Computed values

BaMoO$_{4}$ [Pnma] by DFT (r2SCAN) -> unit cell volume (24 atoms) 409.7 Å³
CsY2Ga6 [P6/mmm] by DFT (PBE) -> cell volume 227.1 Å³, number of formula units Z 1